SrAu2Ga3 (C2/m, no. 12) / r²SCAN / V_zz(Sr): 3.47 ×10²¹ V/m² / EFG asymmetry parameter η at the Sr site: 0.19 / magnitude of e²qQ/h at the Sr site: 25.6 MHz / highest pure quadrupole resonance frequency of strontium: 4.26 MHz
Y10RuAg3 (P63/mmc, no. 194) / r²SCAN / V_zz(Ru): 10.7 ×10²¹ V/m² / EFG asymmetry parameter η at the Ru site: 0.00 / magnitude of e²qQ/h at the Ru site: 119 MHz / highest pure quadrupole resonance frequency of ruthenium: 35.7 MHz / V_zz(Ag): 5.93 ×10²¹ V/m² / EFG asymmetry parameter η at the Ag site: 0.77
BaTeSe3 (Pnma, no. 62) / r²SCAN+rVV10 / V_zz(Ba): -2.82 ×10²¹ V/m² / EFG asymmetry parameter η at the Ba site: 0.09 / magnitude of e²qQ/h at the Ba site: 16.1 MHz / highest pure quadrupole resonance frequency of barium: 8.06 MHz / V_zz(Te): -27.8 ×10²¹ V/m² / EFG asymmetry parameter η at the Te site: 0.03
Th6Cd23 (Fm-3m, no. 225) / r²SCAN / V_zz(Th): 24.4 ×10²¹ V/m² / EFG asymmetry parameter η at the Th site: 0.00 / magnitude of e²qQ/h at the Th site: 1834 MHz / highest pure quadrupole resonance frequency of thorium: 550 MHz
Hf2FeCoIr2In2 (P-4m2) / r²SCAN / V_zz(Co): 0.66 ×10²¹ V/m² / EFG asymmetry parameter η at the Co site: 0.66 / magnitude of e²qQ/h at the Co site: 6.66 MHz / highest pure quadrupole resonance frequency of cobalt: 1.36 MHz / V_zz(In): -1.08 ×10²¹ V/m² / EFG asymmetry parameter η at the In site: 0.71
Nd2O2Te (I4/mmm) / r²SCAN / V_zz(O): 0.76 ×10²¹ V/m² / EFG asymmetry parameter η at the O site: 0.00 / magnitude of e²qQ/h at the O site: 0.471 MHz / highest pure quadrupole resonance frequency of oxygen: 0.141 MHz
Rb2NaScSb2 (Ibam) / r²SCAN+rVV10 / V_zz(Rb): -0.96 ×10²¹ V/m² / EFG asymmetry parameter η at the Rb site: 0.67 / magnitude of e²qQ/h at the Rb site: 3.09 MHz / highest pure quadrupole resonance frequency of rubidium: 1.66 MHz / V_zz(Na): -0.78 ×10²¹ V/m² / EFG asymmetry parameter η at the Na site: 0.87
C2H5Cl3O (Pca21, no. 29) / r²SCAN+rVV10 / V_zz(O): 15.3 ×10²¹ V/m² / EFG asymmetry parameter η at the O site: 0.96 / magnitude of e²qQ/h at the O site: 9.45 MHz / highest pure quadrupole resonance frequency of oxygen: 2.52 MHz
Fr2PaAt6 (Fm-3m) / r²SCAN+rVV10 / V_zz(Fr): 0.00 ×10²¹ V/m² / V_zz(At): 17.2 ×10²¹ V/m² / EFG asymmetry parameter η at the At site: 0.00
LaPt5Si3 (Cmcm, no. 63) / r²SCAN / V_zz(La): 0.76 ×10²¹ V/m² / EFG asymmetry parameter η at the La site: 0.99 / magnitude of e²qQ/h at the La site: 3.80 MHz / highest pure quadrupole resonance frequency of lanthanum: 0.727 MHz
Ti5Al2Sb (I4/mcm, no. 140) / r²SCAN / V_zz(Al): -0.88 ×10²¹ V/m² / EFG asymmetry parameter η at the Al site: 0.09 / magnitude of e²qQ/h at the Al site: 3.13 MHz / highest pure quadrupole resonance frequency of aluminum: 0.938 MHz / V_zz(Sb): 1.98 ×10²¹ V/m² / EFG asymmetry parameter η at the Sb site: 0.16
AgPb5Cl12 (C2/m, no. 12) / r²SCAN+rVV10 / V_zz(Ag): -5.91 ×10²¹ V/m² / EFG asymmetry parameter η at the Ag site: 0.23
Rh2NbSi (P4/mmm, no. 123) / r²SCAN / V_zz(Si): -1.67 ×10²¹ V/m² / EFG asymmetry parameter η at the Si site: 0.00
Na3AlH6 (Fm-3m) / r²SCAN / V_zz(Al): 0.00 ×10²¹ V/m² / V_zz(H): 0.78 ×10²¹ V/m² / EFG asymmetry parameter η at the H site: 0.00 / magnitude of e²qQ/h at the H site: 0.054 MHz / highest pure quadrupole resonance frequency of hydrogen: 0.040 MHz
SrRh2Sb2 (P4/nmm, no. 129) / r²SCAN / V_zz(Sr): 1.01 ×10²¹ V/m² / EFG asymmetry parameter η at the Sr site: 0.00 / magnitude of e²qQ/h at the Sr site: 7.42 MHz / highest pure quadrupole resonance frequency of strontium: 1.24 MHz
Rh2SnS3 (P-3m1, no. 164) / r²SCAN / V_zz(Sn): -9.62 ×10²¹ V/m² / EFG asymmetry parameter η at the Sn site: 0.00 / V_zz(S): 4.82 ×10²¹ V/m² / EFG asymmetry parameter η at the S site: 0.97 / magnitude of e²qQ/h at the S site: 8.09 MHz / highest pure quadrupole resonance frequency of sulfur: 4.63 MHz
SrPb2SnBr8 (P2/m, no. 10) / r²SCAN+rVV10 / V_zz(Sr): 1.70 ×10²¹ V/m² / EFG asymmetry parameter η at the Sr site: 0.91 / magnitude of e²qQ/h at the Sr site: 12.5 MHz / highest pure quadrupole resonance frequency of strontium: 1.94 MHz / V_zz(Pb): -4.60 ×10²¹ V/m² / EFG asymmetry parameter η at the Pb site: 0.70
BaMo2TeO9 (P21, no. 4) / r²SCAN / V_zz(Ba): 8.52 ×10²¹ V/m² / EFG asymmetry parameter η at the Ba site: 0.36 / magnitude of e²qQ/h at the Ba site: 48.6 MHz / highest pure quadrupole resonance frequency of barium: 24.8 MHz / V_zz(Te): -48.3 ×10²¹ V/m² / EFG asymmetry parameter η at the Te site: 0.33
Pd6AuGe (P4/mmm, no. 123) / r²SCAN / V_zz(Ge): -1.91 ×10²¹ V/m² / EFG asymmetry parameter η at the Ge site: 0.00 / magnitude of e²qQ/h at the Ge site: 9.04 MHz / highest pure quadrupole resonance frequency of germanium: 1.51 MHz
Cu2HfTeSeS (C2/m, no. 12) / r²SCAN / V_zz(Hf): -13.3 ×10²¹ V/m² / EFG asymmetry parameter η at the Hf site: 0.46 / magnitude of e²qQ/h at the Hf site: 1081 MHz / highest pure quadrupole resonance frequency of hafnium: 226 MHz / V_zz(Te): -10.6 ×10²¹ V/m² / EFG asymmetry parameter η at the Te site: 0.70
HfMn (Fd-3m, no. 227) / r²SCAN / V_zz(Hf): -18.4 ×10²¹ V/m² / EFG asymmetry parameter η at the Hf site: 0.81 / magnitude of e²qQ/h at the Hf site: 1499 MHz / highest pure quadrupole resonance frequency of hafnium: 299 MHz
TlMgSbI6 (P312, no. 149) / r²SCAN+rVV10 / V_zz(Tl): -1.67 ×10²¹ V/m² / EFG asymmetry parameter η at the Tl site: 0.00 / V_zz(Mg): -0.055 ×10²¹ V/m² / EFG asymmetry parameter η at the Mg site: 0.00 / magnitude of e²qQ/h at the Mg site: 0.263 MHz / highest pure quadrupole resonance frequency of magnesium: 0.079 MHz
SrMnIrSi2 (I-4m2) / r²SCAN / V_zz(Sr): -4.06 ×10²¹ V/m² / EFG asymmetry parameter η at the Sr site: 0.00 / magnitude of e²qQ/h at the Sr site: 29.9 MHz / highest pure quadrupole resonance frequency of strontium: 4.99 MHz / V_zz(Mn): 0.53 ×10²¹ V/m² / EFG asymmetry parameter η at the Mn site: 0.00
Ca2ScO3 (Immm, no. 71) / r²SCAN / V_zz(Ca): 1.12 ×10²¹ V/m² / EFG asymmetry parameter η at the Ca site: 0.66 / magnitude of e²qQ/h at the Ca site: 1.10 MHz / highest pure quadrupole resonance frequency of calcium: 0.225 MHz / V_zz(Sc): 2.72 ×10²¹ V/m² / EFG asymmetry parameter η at the Sc site: 0.33
Sc3Co2IrSn3 (P-62m, no. 189) / r²SCAN / V_zz(Sc): -0.54 ×10²¹ V/m² / EFG asymmetry parameter η at the Sc site: 0.38 / magnitude of e²qQ/h at the Sc site: 2.89 MHz / highest pure quadrupole resonance frequency of scandium: 0.611 MHz / V_zz(Co): 5.09 ×10²¹ V/m² / EFG asymmetry parameter η at the Co site: 0.79
PbMgIn2I6 (R3, no. 146) / r²SCAN+rVV10 / V_zz(Pb): 2.36 ×10²¹ V/m² / EFG asymmetry parameter η at the Pb site: 0.00 / V_zz(Mg): 0.082 ×10²¹ V/m² / EFG asymmetry parameter η at the Mg site: 0.00 / magnitude of e²qQ/h at the Mg site: 0.394 MHz / highest pure quadrupole resonance frequency of magnesium: 0.118 MHz
Ce2YbPdPt2Sn3 (Amm2, no. 38) / r²SCAN / V_zz(Pd): -1.33 ×10²¹ V/m² / magnitude of e²qQ/h at the Pd site: 21.2 MHz / highest pure quadrupole resonance frequency of palladium: 5.99 MHz
KInGe2Cl8 (P-1, no. 2) / r²SCAN+rVV10 / V_zz(K): -1.90 ×10²¹ V/m² / EFG asymmetry parameter η at the K site: 0.33 / magnitude of e²qQ/h at the K site: 2.77 MHz / highest pure quadrupole resonance frequency of potassium: 1.41 MHz / V_zz(In): -13.3 ×10²¹ V/m² / EFG asymmetry parameter η at the In site: 0.17
SrAuTeO6 (C2, no. 5) / r²SCAN / V_zz(Sr): -4.68 ×10²¹ V/m² / EFG asymmetry parameter η at the Sr site: 0.30 / magnitude of e²qQ/h at the Sr site: 34.5 MHz / highest pure quadrupole resonance frequency of strontium: 5.71 MHz / V_zz(Te): 6.27 ×10²¹ V/m²
AgBi4S7 (Cm, no. 8) / r²SCAN+rVV10 / V_zz(Ag): -4.71 ×10²¹ V/m² / EFG asymmetry parameter η at the Ag site: 0.22
Ca6AgAu3 (P21/m) / r²SCAN / V_zz(Ag): 2.99 ×10²¹ V/m² / EFG asymmetry parameter η at the Ag site: 0.56
TaNbMnRu (P4mm) / r²SCAN / V_zz(Ru): 0.58 ×10²¹ V/m² / EFG asymmetry parameter η at the Ru site: 0.00 / magnitude of e²qQ/h at the Ru site: 6.47 MHz / highest pure quadrupole resonance frequency of ruthenium: 1.94 MHz